Task: estimate the r2SCAN meta-GGA result for Al3 Ir1 (No. 194).
Answer: root-mean-square displacement of Ir along one axis at 0 K 0.029 Å and root-mean-square displacement of Al along one axis at 0 K 0.051 Å